{"formula": "tetragonal germanium disulfide (GeS2)", "sg": "I-42d", "case": "ε_biax = +2% in the (100) plane", "xc": "HSE06 hybrid DFT", "remark": "doubtful", "relative change in the (100) interplanar spacing [%]": -0.963}